Computed values

DFT-r2SCAN predicts that the (221) face of Pt$_{5}$Ga$_{3}$ (Cmmm, #65) (outermost layer PtGa, subsurface Pt$_{3}$Ga) has an E$_{vac}$ − E$_{F}$ of 5.1 eV.